First-principles data

When LaS (cubic, Fm-3m) at ambient pressure is measured, the resistivity is 25 μΩ cm. Calculations on rock-salt LaS (1 GPa) with r2SCAN yield a room-temperature resistivity of 17.3 micro-ohm cm.

With r2SCAN, we obtain for InTe [Fm-3m] (-3% biaxial strain in the (111) plane, other dimensions held) a room-temperature resistivity of 16.7 micro-ohm cm.

With PBEsol, we obtain for C2TiZr [I41/amd] a room-temperature resistivity of 20.0 micro-ohm cm.

With r2SCAN, we obtain for N2NbTi [P-6m2] (using the TiMoN2 cell parameters) a room-temperature resistivity of 47.3 micro-ohm cm.

Calculations on CuInPd2 [I4/mmm] with PBEsol yield a room-temperature resistivity of 3.5 micro-ohm cm.

With PBEsol, we obtain for GeP3 [R-3m] (on the lattice of SnP3) a room-temperature resistivity of 39.5 micro-ohm cm.

Calculations on Mg4Pd3Rh [Im-3m] with r2SCAN yield a room-temperature resistivity of 5.0 micro-ohm cm.

With PBEsol, we obtain for SiRuGe [P4/nmm] a room-temperature resistivity of 30.0 micro-ohm cm.